- Br4CClSc2Y2 [C2/m]: HSE size of the largest magnetic moment inside any scandium atomic sphere 0.12 Bohr magnetons
- F7NaNi2Tl2 [I4/mmm]: HSE size of the largest magnetic moment inside any nickel atomic sphere 1.74 Bohr magnetons
- AgMg2O6W [P2_1/c]: HSE size of the largest magnetic moment inside any silver atomic sphere 0.46 Bohr magnetons, size of the largest magnetic moment inside any oxygen atomic sphere 0.12 Bohr magnetons
- C2H14CuF8N2O4V2 [P-1]: HSE size of the largest magnetic moment inside any copper atomic sphere 0.81 Bohr magnetons, size of the largest magnetic moment inside any vanadium atomic sphere 0.73 Bohr magnetons, size of the largest magnetic moment inside any oxygen atomic sphere 0.10 Bohr magnetons
- F7Fe3O [Cc]: HSE size of the largest magnetic moment inside any iron atomic sphere 4.06 Bohr magnetons, size of the largest magnetic moment inside any fluorine atomic sphere 0.18 Bohr magnetons, size of the largest magnetic moment inside any oxygen atomic sphere 0.12 Bohr magnetons
- FeV(PO4)2 [P21/m]: HSE size of the largest magnetic moment inside any iron atomic sphere 4.01 Bohr magnetons, size of the largest magnetic moment inside any vanadium atomic sphere 1.50 Bohr magnetons
- BiCrMgO5 [P2_1/c]: HSE size of the largest magnetic moment inside any chromium atomic sphere 0.78 Bohr magnetons
- Na3Li3CoBr8 [R-3m]: HSE size of the largest magnetic moment inside any cobalt atomic sphere 2.70 Bohr magnetons
- AsCrO6Sc [P4_2nm]: HSE size of the largest magnetic moment inside any chromium atomic sphere 1.74 Bohr magnetons
- Fe2O7P2 [C2/m]: HSE size of the largest magnetic moment inside any iron atomic sphere 3.33 Bohr magnetons
- Br6KNpV [P-31c]: HSE size of the largest magnetic moment inside any neptunium atomic sphere 3.77 Bohr magnetons, size of the largest magnetic moment inside any vanadium atomic sphere 2.60 Bohr magnetons
- BCu3O5 [P2_1/c]: HSE size of the largest magnetic moment inside any copper atomic sphere 0.73 Bohr magnetons, size of the largest magnetic moment inside any oxygen atomic sphere 0.13 Bohr magnetons
- F6InRu [R-3]: HSE size of the largest magnetic moment inside any ruthenium atomic sphere 0.67 Bohr magnetons
- MnNbMoO6 [P42nm]: HSE size of the largest magnetic moment inside any manganese atomic sphere 4.09 Bohr magnetons, size of the largest magnetic moment inside any molybdenum atomic sphere 0.55 Bohr magnetons
- IrLi2Na3O6 [C2/m]: HSE size of the largest magnetic moment inside any iridium atomic sphere 0.83 Bohr magnetons, size of the largest magnetic moment inside any oxygen atomic sphere 0.21 Bohr magnetons
- BaSrCrSnO6 [F-43m]: HSE size of the largest magnetic moment inside any chromium atomic sphere 1.70 Bohr magnetons
- K2Ni2CoO6 [C2/m]: HSE size of the largest magnetic moment inside any cobalt atomic sphere 0.98 Bohr magnetons, size of the largest magnetic moment inside any nickel atomic sphere 0.92 Bohr magnetons, size of the largest magnetic moment inside any oxygen atomic sphere 0.12 Bohr magnetons
- F12Fe4Zn [C2/m]: HSE size of the largest magnetic moment inside any iron atomic sphere 4.09 Bohr magnetons
- FeO6Sn2Zn [P1]: HSE size of the largest magnetic moment inside any iron atomic sphere 3.42 Bohr magnetons
- MnO6TeTl2 [P-31c]: HSE size of the largest magnetic moment inside any manganese atomic sphere 2.64 Bohr magnetons
- BiNi2O4 [Fd-3m]: HSE size of the largest magnetic moment inside any nickel atomic sphere 1.67 Bohr magnetons
- CsO2 [C2/m]: HSE size of the largest magnetic moment inside any oxygen atomic sphere 0.31 Bohr magnetons
- Br4ILiU [C2/m]: HSE size of the largest magnetic moment inside any uranium atomic sphere 1.94 Bohr magnetons
- CoSn3(PO4)4 [Pm]: HSE size of the largest magnetic moment inside any cobalt atomic sphere 2.63 Bohr magnetons
- Ca5Mn8O13 [R3m]: HSE size of the largest magnetic moment inside any manganese atomic sphere 4.32 Bohr magnetons, size of the largest magnetic moment inside any oxygen atomic sphere 0.11 Bohr magnetons
- Nb2TeS3 [Pm]: HSE size of the largest magnetic moment inside any niobium atomic sphere 0.52 Bohr magnetons
- MnO11Pb5Sb2 [Cmcm]: HSE size of the largest magnetic moment inside any manganese atomic sphere 4.32 Bohr magnetons
- CoMoO6Sr2 [Fm-3m]: HSE size of the largest magnetic moment inside any cobalt atomic sphere 2.62 Bohr magnetons
- K3Nb2O9U [P-3m1]: HSE size of the largest magnetic moment inside any uranium atomic sphere 0.88 Bohr magnetons
- ordered CuGe0.75Si0.25O3 [Pmm2]: HSE size of the largest magnetic moment inside any copper atomic sphere 0.77 Bohr magnetons
- Al3LaO12Sr3Ta [Amm2]: HSE size of the largest magnetic moment inside any oxygen atomic sphere 0.22 Bohr magnetons
- Co2F7Rb3 [I4/mmm]: HSE size of the largest magnetic moment inside any cobalt atomic sphere 2.64 Bohr magnetons